r2SCAN+rVV10 run on cubic HgTe (F-43m) finished: total spin moment per formula unit = 0.00 μB
r2SCAN+U run on trigonal CrErF₆ (P312) (remark: 4f moments left out; the magnetic order is undecided) finished: total magnetic moment = 3.00 μB per formula unit
PBE run on AlBMo MAB phase (Cmcm) finished: total magnetic moment = 0.00 μB per formula unit
r2SCAN run on Na4WO5 (C2/c) finished: net magnetic moment = 0.00 μB per formula unit
r2SCAN run on orthorhombic Co₂Pt₃Rh₃ (Pmmm) finished: total magnetic moment = 6.62 μB/formula unit
PBE+U run on monoclinic GeMgMnO₅ (C2/c) (remark: another spin order may be lower) finished: net magnetic moment per formula unit = 3.00 μB
r2SCAN run on tetragonal Co₂GaSc₃ (P4/mmm) finished: total magnetic moment = 0.00 μB per formula unit
r2SCAN+rVV10 run on hexagonal Bi₃InZr₅ (P6₃/mcm) finished: magnetic moment = 0.00 μB/formula unit
r2SCAN run on beta-BaP₂Zn₂ finished: net magnetic moment per formula unit = 0.00 μB
r2SCAN+rVV10 run on rhombohedral GdRbS₂ (R-3m) finished: net magnetic moment = 0.00 μB per formula unit
PBE+U run on rutile CoF₂ (remark: not the ground state) finished: total magnetic moment per formula unit = 3.0 μB
PW91 run on rhombohedral Fe₂OSe (R-3m) (remark: not the ground state) finished: total magnetic moment per formula unit = 6.26 μB